1. Bi3Ca4Ba2F2 in #139: r2SCAN+rVV10 maximum ρλ over the transport axes 550 ×10⁻¹⁶ Ω m², current spin polarisation P 59 %
2. Ga4NiFeSc2 in #38: DFT (r2SCAN) elastic stiffness constant C11 167 GPa, elastic stiffness constant C12 107 GPa, elastic stiffness constant C13 63.9 GPa, elastic stiffness constant C22 189 GPa, elastic stiffness constant C23 59.3 GPa, elastic stiffness constant C33 183 GPa
3. CuPd(110) on TiO2(101) (rutile structure): r2SCAN+rVV10 (remark: this method failed a lab check: a work of adhesion's change between two substrates) work of separation W_sep 1.23 J/m², metal–substrate work of adhesion Wa (not exceeding 2σ_metal) 1.23 J/m², angle of contact 112 °
4. Nb3WMn4 in Pmmm: DFT (r2SCAN) ⟨q_Bader⟩(Nb) 0.79 e, ⟨q_Bader⟩(W) -0.09 e, ⟨q_Bader⟩(Mn) -0.57 e
5. LaFeBC in P4/nmm: DFT (r2SCAN) maximum ρλ over the transport axes 88.6 ×10⁻¹⁶ Ω m²
6. In5Au3Sc2 in #36: DFT (r2SCAN) In 5p electron count per atom (filled states) 2.3, barycentre of the filled part of the In 5p band referenced to the Fermi energy -3.40 eV
7. Ca0.108Mg0.892O in #225, disordered solid solution: DFT (r2SCAN) cell volume per atom 10 A^3/atom
8. CsErZnSe3 in Cmcm, Cs vacancy: r2SCAN+rVV10 with HSE06 band edges (remark: further charges may be stable) N_unpaired (q = 0) 1, N_unpaired (q = -1) 0.00